When Sc<sub>5</sub>Bi (Cmmm, no. 65) is calculated with r²SCAN, the N(E<sub>F</sub>) is 0.89 per eV per atom. We ran r2SCAN with HSE06 band edges on the V<sub>B</sub> defect in B<sub>2</sub>AsP (P-4m2, no. 115) (in the growth that favours it most) (remark: further charges may be stable) and found that its defect formation enthalpy with the Fermi energy at midgap is 3.24 eV. We ran HSE on a (111)-oriented surface of Y<sub>2</sub>Ni<sub>6</sub>B (Fm-3m, no. 225) (17.8 Å film) (remark: doubtful: the average over energy may be far from the value at the Fermi level itself, and can even change the other way) and found that its D(E) averaged from about 0.2 eV below to about 0.2 eV above E<sub>F</sub> is 0.417 states/eV per atom. We ran r²SCAN on V<sub>2</sub>CrIr<sub>2</sub>CuAl<sub>2</sub> (P-4m2, no. 115) and found that its logarithmic volume derivative of the magnetic moment is 5.01 and its K is 197 GPa. When CaZr(AsO4)2 (I-4m2) (at 300 K) is calculated with r²SCAN, the lattice contribution to the thermal conductivity is 9.0 W m⁻¹ K⁻¹, the phonon thermal conductivity of the isotopically pure crystal is 9.0 W m⁻¹ K⁻¹, the phonon thermal conductivity κ<sub>ph</sub> in grains of size 100 nm is 6.2 W m⁻¹ K⁻¹, the lattice heat diffusivity is 3.7 mm²/s, the volumetric specific heat at constant volume is 2.43 MJ/(m³ K) and the mode-heat-capacity-weighted average anharmonic linewidth as a percentage of frequency is 1.6. We ran HSE on Nb on Mo's site in HfMo2O8 (P-31c) and found that its (+1/+2) thermodynamic transition level above the valence band edge is 1.45 eV, its (+1/+2) thermodynamic transition level below the conduction band edge is 3.21 eV, its (-1/+1) thermodynamic transition level above the valence band edge is 1.69 eV and its (-1/+1) thermodynamic transition level below the conduction band edge is 2.98 eV. When YMn₂GeSi (I4mm, No. 107) is calculated with rMS-RPBEl, the calculated bandgap energy is 0.00 eV. We ran r2SCAN+rVV10 on the t-ZrO<sub>2</sub>(001)/triclinic HfZrO<sub>4</sub>(001) [baddeleyite (001)] interface and found that its work of separation (WoS) is 3.51 J/m2, its shortest nearest-neighbour distance across the interface is 2.13 Å and its interface dipole potential step ΔV is -0.11 eV. We ran HSE on the C<sub>O</sub> defect in TiO<sub>2</sub> glass (mean over sites) (remark: this method failed its lab check; a learned potential made the glass) and found that its (0/+1) thermodynamic transition level above the valence band edge is 3.15 eV, its (0/+1) thermodynamic transition level below the conduction band edge is 1.09 eV, its (0/+2) thermodynamic transition level above the valence band edge is 3.28 eV and its (0/+2) thermodynamic transition level below the conduction band edge is 0.96 eV. We ran r²SCAN on a (10-10)-oriented surface of BaSr<sub>2</sub>O<sub>3</sub> (P-3m1, no. 164) (top layer O (out of SrO), then Sr (out of SrO) and BaO) and found that its filled surface-state level above E<sub>v</sub> is 0.33 eV, its unoccupied surface-state position below the conduction band edge is 0.54 eV and its half the trace of the surface stress tensor (tensile positive) is 0.0 N/m. When a (001)-oriented surface of Ag<sub>4</sub>Zn (C2/m, no. 12) (9.0 Å film) is calculated with AM05, the electron work function is 3.86 eV. When La<sub>2</sub>MnGe<sub>4</sub> (Amm2, no. 38) is calculated with r²SCAN, the largest on-site spin moment (sphere-integrated) is 3.46 Bohr magnetons.